DFT results

Be2CrF6 (I4/m, No. 87) by r²SCAN+U -> volume of the conventional unit cell (Z = 4) 513.0 Å³
La3Ti2N3O4 (Immm) by PET-OMAD-S (machine-learned potential) -> volume of the conventional unit cell (Z = 2) 316.0 Å³, volume per atom 13.17 Å³
CsCl-type LaSb (Pm-3m) by PET-OMat-S (machine-learned potential) -> volume of the conventional unit cell (2 atoms) 62.57 Å³
Ga5Al2As5Sb2 (R3m, No. 160) by GFN1-xTB (tight binding) -> volume of the conventional unit cell (hexagonal axes) 1036 Å³, number of formula units Z 3, volume per atom 24.67 Å³